Computed values

According to r2SCAN, AlDyPd in Pnma has an elastic constant (C11) of 144 GPa, an elastic constant (C12) of 72.7 GPa, an elastic constant (C13) of 86.0 GPa, an elastic constant (C22) of 164 GPa, an elastic constant (C23) of 88.4 GPa and an elastic constant (C33) of 149 GPa.